- TiPd4 intermetallic in #87, (001) facet, thickness t = 7.7 Å: r2SCAN+SOC computed bandgap 0.00 eV